Simulation summary

monoclinic YKGeS4 [P2_1, no. 4] by r2SCAN with independent particles and HSE06's gap → Abbe number Vd 18.1, variation of the optical absorption onset with polarisation 0.27 eV, independent-particle electronic dielectric constant 4.71, maximum theoretical power conversion efficiency (PCE) of a solar absorber layer 500 nm thick 0.6 %, optical absorption coefficient α at 589 nm 0.00 per μm